Q: What does r2SCAN give for cubic Ag3AuSn4Sb4 (No. 215)?
A: The conventional cell volume (12 atoms) is 316.5 Å³.

Q: What does r2SCAN give for YCuAl (P-62m)?
A: The conventional cell volume (9 atoms) is 171.2 Å³.

Task: estimate the PBE result for Na4VO4Cl (I-4).
Answer: conventional cell volume (20 atoms) 344.0 Å³

Task: estimate the r2SCAN result for monoclinic Cu2SiS3.
Answer: conventional cell volume 418.1 Å³ and number of atoms in the cell 24

Task: estimate the N12 result for La2Rh4CoBi3 (P-4m2).
Answer: conventional cell volume (10 atoms) 213.7 Å³ and volume per atom 21.37 Å³

Task: estimate the PET-OMAD-S+D3(BJ) (machine-learned potential) result for paraguanajuatite (bismuth triselenide).
Answer: conventional cell volume (hexagonal axes) 398.5 Å³ and number of atoms in the cell 15

Task: estimate the HSE06 result for orthorhombic LuGaN2 (No. 33).
Answer: conventional cell volume 221.0 Å³, number of formula units Z 4 and volume per atom 13.81 Å³

Task: estimate the PBEsol result for monoclinic Hf2ZrVMn2Si4 (No. 8).
Answer: conventional cell volume (20 atoms) 299.6 Å³

Task: estimate the r2SCAN+rVV10 result for monoclinic Cs2Th2SnTe6 (No. 12).
Answer: conventional cell volume 975.7 Å³ and number of formula units Z 2

Task: estimate the r2SCAN result for CuP3O9 (P212121).
Answer: conventional cell volume (Z = 4) 581.4 Å³

Q: What does PBE give for hexagonal barium manganese trioxide (No. 186)?
A: The conventional cell volume is 138.3 Å³ and the number of formula units Z is 2.

Q: What does r2SCAN give for orthorhombic BaNi2Sn2 (No. 63)?
A: The conventional cell volume (20 atoms) is 468.0 Å³ and the volume per atom is 23.40 Å³.

Q: What does PBEsol give for cubic LiCuMn4S8 (No. 216)?
A: The conventional cell volume is 887.0 Å³ and the number of formula units Z is 4.

Task: estimate the r2SCAN result for Rh3Cu2Al5 (R-3m).
Answer: conventional cell volume (hexagonal axes, Z = 3) 395.1 Å³

Q: What does SevenNet-0 (machine-learned potential) give for monoclinic ZrSnGeSiO8 (No. 6)?
A: The conventional cell volume (12 atoms) is 130.2 Å³.

Task: estimate the PBEsol result for Hf2Ir2CoNiAlGa (I212121).
Answer: conventional cell volume 466.2 Å³ and number of atoms in the cell 32